Computed values

When Na₂PmSmS₄ (space group P2/m, no. 10) is calculated with DFT (r2SCAN), the hole effective mass perpendicular to the ab plane is 1.0 m_e, the effective mass of holes in the a direction is 1.7 m_e and the hole effective mass along the b axis is 1.7 m_e. When HfNF (space group R-3m) is calculated with DFT (r2SCAN), the basal-plane hole effective mass is 0.94 m_e. We ran DFT (r2SCAN) on CuAu-type CuInS₂ and found that its basal-plane hole effective mass is 0.88 m_e and its effective hole mass along the crystallographic c axis is 1.0 m_e. As measured, CuInS2 (roquesite, I-42d) has a hole mass of 1.3 m_e (Hall effect). When C₇H₁₃NO₂S₂ (space group P2₁, no. 4) is calculated with r2SCAN+rVV10, the effective mass of holes in the a direction is 2.7 m_e and the hole effective mass along the b axis is 3.0 m_e. When NaMg(SO4)F (space group C2/c) is calculated with DFT (r2SCAN), the valence-band hole effective mass at an angle of 21° to the reciprocal axis a* is 5.1 m_e, the hole effective mass along the b axis is 12 m_e and the m* of holes at 21° from the c-axis is 24 m_e. When KTcBr₆Cl (space group P1, no. 1) is calculated with r2SCAN+rVV10, the effective hole mass 18° away from the [1−10] direction is 3.2 m_e, the effective hole mass 19° away from the [10−1] direction is 4.2 m_e and the effective hole mass 8° away from the [111] direction is 47 m_e. When SrGeI4 (space group C2/m) is calculated with r2SCAN+rVV10, the hole effective mass along the b axis is 0.68 m_e, the mh* (11° from a) is 1.2 m_e and the m* of holes at 11° from the normal to (001) is 5.5 m_e. We ran DFT (r2SCAN) on KMgGaF₆ (space group Imma, no. 74) and found that its effective mass of holes in the a direction is 2.9 m_e, its effective hole mass along the crystallographic c axis is 16 m_e and its hole effective mass along the b axis is 21 m_e. We ran r2SCAN+rVV10 on Hg₂TeO₄ (space group C2/c, no. 15) and found that its hole effective mass along the b axis is 0.67 m_e, its valence-band hole effective mass at an angle of 10° to the reciprocal axis a* is 2.5 m_e and its m* of holes at 10° from the c-axis is 2.6 m_e. We ran r2SCAN+rVV10 on GaSb₃Se₆ (space group Cmc2₁, no. 36) and found that its effective hole mass along the crystallographic c axis is 0.53 m_e, its effective mass of holes in the a direction is 2.2 m_e and its hole effective mass along the b axis is 3.6 m_e. When Sr2VMoO6 (space group Fmm2) is calculated with r2SCAN+U, the hole effective mass along the b axis is 2.1 m_e, the effective mass of holes in the a direction is 5.3 m_e and the effective hole mass along the crystallographic c axis is 16 m_e. When BiTiAsO5 (space group P-1) is calculated with r2SCAN+rVV10, the m* of holes at 19° from the normal to (001) is 1.0 m_e, the effective hole mass 13° away from the [111] direction is 2.9 m_e and the valence-band hole effective mass at an angle of 19° to the reciprocal axis a* is 5.8 m_e. We ran DFT (r2SCAN) on SrCa₃Ti₄O₁₂ (space group Pm, no. 6) and found that its effective hole mass 4° away from the [101] direction is 2.1 m_e, its hole effective mass along the b axis is 2.7 m_e and its effective hole mass 4° away from the [10−1] direction is 18 m_e. We ran DFT (r2SCAN) on LiBi₂IrO₆ (space group P2₁/c, no. 14) and found that its m* of holes at 14° from the normal to (001) is 1.6 m_e, its hole effective mass along the b axis is 1.9 m_e and its mh* (14° from a) is 2.0 m_e. When Cs₂ThMo₃O₁₂ (space group Pnnm, no. 58) is calculated with DFT (r2SCAN), the hole effective mass along the b axis is 23 m_e and the effective mass of holes in the a direction is 29 m_e. When NH4LiSO4 (space group Pna21) is calculated with DFT (r2SCAN), the effective mass of holes in the a direction is 6.7 m_e, the hole effective mass along the b axis is 25 m_e and the effective hole mass along the crystallographic c axis is 28 m_e. When C₁₆H₁₂BrN₃S (space group P-1, no. 2) is calculated with r2SCAN+rVV10, the effective hole mass 10° away from the [101] direction is 3.1 m_e, the mh* (23° from a) is 3.2 m_e and the mh* (7° from b*) is 15 m_e. We ran DFT (r2SCAN) on YCu₃Se₃ (space group R-3, no. 148) and found that its basal-plane hole effective mass is 0.47 m_e and its effective hole mass along the crystallographic c axis is 1.0 m_e. We ran r2SCAN+rVV10 on Ba₂PrInSe₅ (space group Cmc2₁, no. 36) and found that its hole effective mass along the b axis is 0.39 m_e, its effective mass of holes in the a direction is 2.2 m_e and its effective hole mass along the crystallographic c axis is 2.7 m_e. When C22H28N2O6 (space group P-1) is calculated with r2SCAN+rVV10, the effective mass of holes in the a direction is 7.6 m_e and the m* of holes at 3° from the normal to (001) is 29 m_e. When TlCuHfSe₃ (space group Cmcm, no. 63) is calculated with DFT (r2SCAN), the effective mass of holes in the a direction is 0.24 m_e and the effective hole mass along the crystallographic c axis is 0.73 m_e. When C₁₂H₈Br₂CoN₄ (space group Pnnm, no. 58) is calculated with r2SCAN+rVV10, the effective mass of holes in the a direction is 2.0 m_e and the effective hole mass along the crystallographic c axis is 3.4 m_e. When AgTaF6 (space group C2/m) is calculated with DFT (r2SCAN), the hole effective mass along the b axis is 2.1 m_e and the effective hole mass along the crystallographic c axis is 3.1 m_e. We ran r2SCAN+rVV10 on Ag₃AsSe₄ (space group Pmn2₁, no. 31) and found that its effective mass of holes in the a direction is 0.51 m_e, its effective hole mass along the crystallographic c axis is 1.9 m_e and its hole effective mass along the b axis is 4.3 m_e.